{"compound": "Rb8Fe2O7", "space_group": "P21/c", "method": "r²SCAN+U", "bulk modulus [GPa]": 37}
{"compound": "InFeB2O6", "space_group": "R-3", "system": "-2% uniaxial strain along [11-20]", "method": "HSE", "remark": "not the ground state", "computed band gap [eV]": 3.5}
{"compound": "Ca2Rh3AlSi4", "space_group": "P-4m2", "method": "r²SCAN", "field gradient Vzz (Ca) [×10²¹ V/m²]": 1.51, "field gradient's asymmetry (Ca)": 0.09, "quadrupole coupling size (Ca) [MHz]": 1.49, "highest NQR line (Ca) [MHz]": 0.319, "field gradient Vzz (Al) [×10²¹ V/m²]": -0.49, "field gradient's asymmetry (Al)": 0.00}
{"compound": "Rb2C6O4Br2·2H2O", "space_group": "P21/c", "method": "r²SCAN+rVV10 shifted to the HSE06 gap", "computed onset above band gap [eV]": 0.04, "onset of direct absorption at 10 per μm [eV]": 3.10, "direct absorption at 589 nm [per μm]": 0.00, "efficiency of an ideal solar cell 0.5 μm thick by direct absorption [%]": 12.3}
{"compound": "alpha-NaAlO2", "space_group": "R-3m", "method": "r²SCAN", "density [g/cm³]": 3.62, "energy above competing phases [meV/atom]": 29, "cohesive energy [eV/atom]": 5.37, "measured": "density 3.61 g/cm³ (α-NaFeO2 type, high-pressure form, synthesised at 110 kbar and 900 C)"}
{"compound": "La2PdAuGe2", "space_group": "P-6m2", "method": "r²SCAN", "states at the Fermi level [per eV per atom]": 0.34}
{"compound": "SrAl", "space_group": "Cmcm", "method": "r²SCAN", "field gradient Vzz (Sr) [×10²¹ V/m²]": 0.28, "field gradient's asymmetry (Sr)": 0.30, "quadrupole coupling size (Sr) [MHz]": 2.03, "highest NQR line (Sr) [MHz]": 0.336, "field gradient Vzz (Al) [×10²¹ V/m²]": -1.56, "field gradient's asymmetry (Al)": 0.11}
{"compound": "KLiTl2O2", "space_group": "Cm", "method": "r²SCAN", "lowest optical phonon at the zone centre (negative if imaginary) [cm⁻¹]": 52.39, "mean electronic relative permittivity": 4.542, "long-wavelength refractive index (mean over directions)": 2.131}
{"compound": "In3TeSe3", "space_group": "R-3", "system": "at 300 K", "method": "r²SCAN+rVV10", "frequency below which heat is carried in 100 nm grains (50%) [cm-1]": 31, "frequency below which heat is carried in 100 nm grains (90%) [cm-1]": 72}
{"compound": "HfSn2O6", "space_group": "P-31m", "system": "+2.4% uniaxial strain along [0001], other dimensions held", "method": "LC-ωPBE", "lowest optical phonon at the zone centre (negative if imaginary) [cm⁻¹]": 113.4}
{"compound": "Ce2PuN2Se2", "space_group": "C2/m", "method": "r²SCAN", "sizes of spin moments (with spin-orbit coupling, Ce) [μB]": 0.79, "sizes of spin moments (with spin-orbit coupling, Pu) [μB]": 3.53, "net spin moment (with spin-orbit coupling) [μB per formula unit]": 5.82}
{"compound": "RuGa3", "space_group": "P42/mnm", "system": "substitutional germanium on the gallium site (Ge_Ga), site 8j at 0.35 0.35 0.27, in the growth that favours it most", "method": "r²SCAN with HSE06 band edges", "remark": "further charges may be stable", "formation energy with Fermi level in mid gap [eV]": 0.10}